Al2MgPt2Y in P-3m1, no. 164 was studied in r²SCAN, where its highest NQR transition frequency for Al equals 3.36 MHz.
Ag3BiO4 in P-43n was studied in r²SCAN, where its highest NQR transition frequency for O equals 0.734 MHz.
Within r²SCAN+rVV10, ordered Hg0.25Cd0.75S in P-43m, no. 215 is found to have a highest NQR transition frequency for S of 2.15 MHz.